{"compound": "MnAu2Zn8", "space_group": "Immm", "method": "r²SCAN", "shear modulus μ [GPa]": 23.7, "elastic modulus (E) [GPa]": 65.9, "Poisson coefficient": 0.39, "density [g/cm3]": 9.73, "incompressibility K [GPa]": 97.7, "universal anisotropy index (5G_V/G_R + K_V/K_R − 6)": 8.3}
{"compound": "SrCaCoF6", "space_group": "P-31c", "method": "r2SCAN+U", "depth of the other spin channel's band edge below the valence band maximum [eV]": 0.89, "absolute difference between majority- and minority-spin CBM energies [eV]": 0.64}
{"compound": "orthorhombic WP2", "space_group": "Cmc21, orthorhombic", "system": "electron carriers", "method": "r2SCAN+SOC", "remark": "The undoped crystal's own electrons and holes change the coefficient by 10 μV/K or more up to 10²¹ per cm³ at 300 K, up to 10²¹ at 600 K and up to 10²¹ at 900 K, and the second set's often at heavier doping and lower temperature too. Those values, of which some even have their sign reversed, hang on the overlap, and on giving electrons and holes the same relaxation time. r2SCAN can close a real gap. HSE06 gives these bands no gap", "S at carrier concentration 1e+18 cm⁻³ and T = 300 K [μV K⁻¹]": 2, "S at carrier concentration 1e+19 cm⁻³ and T = 300 K [μV K⁻¹]": 2, "S at carrier concentration 1e+20 cm⁻³ and T = 300 K [μV K⁻¹]": 2, "S at carrier concentration 1e+21 cm⁻³ and T = 300 K [μV K⁻¹]": 1}
{"compound": "orthorhombic TlCdSb", "space_group": "Pnma, orthorhombic", "system": "(001) slab, outermost layer Tl, subsurface CdSb", "method": "r2SCAN+rVV10", "azimuthally averaged tensile surface stress [N/m]": 1.0}
{"compound": "MgCdGe2As4", "space_group": "I-4", "system": "V on Mg's site", "method": "r2SCAN+rVV10 with HSE06 band edges", "remark": "further charges may be stable", "unpaired-spin count for q = +1": 2, "unpaired-spin count for q = 0": 3}
{"compound": "YNb2Fe2", "space_group": "I4/mmm", "method": "r²SCAN", "average Bader volume per Y atom [Å3]": 15.7, "average Bader volume per Nb atom [Å3]": 17.9, "average Bader volume per Fe atom [Å3]": 19.5}
{"compound": "Hf2Ni2AlSb", "space_group": "I-42d", "method": "HSE", "calculated minimum direct energy gap [eV]": 0.65, "calculated band-gap energy (incl. SOC) [eV]": 0.58, "calculated smallest same-k valence-to-conduction gap with SOC [eV]": 0.58}
{"compound": "Hf3Te", "space_group": "I-4", "system": "(100) surface, 11.1 Å film", "method": "r²SCAN", "average nearest-neighbor distance [angstrom]": 2.864, "slab thickness between the outermost nuclei [angstrom]": 11.73, "minimum atomic pair distance r_min [angstrom]": 2.795}
{"compound": "hawleyite (CdS)", "method": "r²SCAN", "net spin moment [μB/atom]": 0.0}
{"compound": "tetragonal InAsO4", "space_group": "I-4, tetragonal", "method": "SevenNet-0 (machine-learned potential)", "lowest optical phonon frequency at Γ (imaginary shown as negative) [cm^-1]": 104.1}
{"compound": "monoclinic ThTl3Br7", "space_group": "Cm, monoclinic", "method": "r2SCAN+rVV10", "mean atomic volume [A^3/atom]": 36}
{"compound": "tetragonal GaAgTe2", "space_group": "I-42d, tetragonal", "method": "r2SCAN+D3", "calculated minimum direct energy gap [eV]": 0.81, "experiment": "band gap 1.32 eV (chalcopyrite, 300 K)"}
{"compound": "orthorhombic BaZn2B2O6", "space_group": "P212121, orthorhombic", "method": "r²SCAN", "C11 [GPa]": 161, "C12 [GPa]": 53.8, "C13 [GPa]": 58.5, "C22 [GPa]": 77.6, "C23 [GPa]": 75.0, "C33 [GPa]": 119}
{"compound": "tetragonal Ni5SbTe2", "space_group": "I4/mmm, tetragonal", "system": "at p = 8 GPa", "method": "rev-vdW-DF2", "DOS within ~0.2 eV of E_F [states/eV per atom]": 0.687}
{"compound": "orthorhombic In2PdLaSi", "space_group": "Imm2, orthorhombic", "method": "TM", "ΔH_f [eV/atom]": -0.6}
{"compound": "tetragonal RbKAgO4N", "space_group": "P4, tetragonal", "method": "r²SCAN", "net spin moment [μB/atom]": 0.0}
{"compound": "TiNbSi2As2", "space_group": "P4mm", "method": "LDA", "DOS within ~0.2 eV of E_F [states/eV per atom]": 0.301}
{"compound": "hexagonal Zr2N2Se", "space_group": "P63/mmc, hexagonal", "method": "derived from AMSET without the carriers' screening of phonons (r2SCAN's bands fitted to HSE06's, with spin-orbit coupling), and from the phonons' Boltzmann equation (r2SCAN)", "peak p-type ZT at 600 K with the lattice thermal conductivity scaled from 300 K": 0.057}
{"compound": "WRh4Al3", "space_group": "P4/mmm", "method": "HSE12+SOC", "DOS within ~0.2 eV of E_F [states/eV per atom]": 0.138}
{"compound": "orthorhombic AlMgCa", "space_group": "Imma, orthorhombic", "method": "HSE", "calculated bandgap energy [eV]": 0.0}
{"compound": "LiNbRuSn", "space_group": "F-43m", "method": "r²SCAN", "m*_DOS (electrons) [m_0]": 0.85, "effective conduction band density of states (300 K) [cm^-3]": 2e+19, "splitting between the lowest and second-lowest conduction bands [eV]": 0.94, "effective mass (holes) [m_0]": 0.64, "hole density-of-states effective mass [m_0]": 2.6, "effective density of states in the valence band at 300 K [cm^-3]": 1.1e+20}
{"compound": "monoclinic ordered Ga0.4Al0.6As", "space_group": "Cm, monoclinic", "system": "neutral missing As atom (v_As) (site 1 of 5), supercell of 30 atoms", "method": "HSE", "remark": "doubtful: the run may have ended in a false, metastable or unconverged electronic or spin state", "calculated widest band gap in the vicinity of the Fermi level [eV]": 1.065, "calculated gap between the highest occupied and lowest unoccupied levels [eV]": 0.000, "total spin moment per cell [Bohr magnetons]": 0.000, "highest spin magnetic moment among all atomic sites [Bohr magnetons]": 0.000}
{"compound": "tetragonal Cu2EuBaSe2F2", "space_group": "P4mm, tetragonal", "system": "superlattice, 1/1 stacking", "method": "r²SCAN", "highest spin magnetic moment among all atomic sites [Bohr magnetons]": 6.565}
{"compound": "rhombohedral IrRaF6", "space_group": "R-3m, rhombohedral", "method": "r²SCAN", "E above hull [meV per atom]": 0.0, "cohesive energy E_c [eV/atom]": 4.44, "density [g/cm3]": 7.10, "energy of formation including the spin-orbit interaction [eV/atom]": -2.729}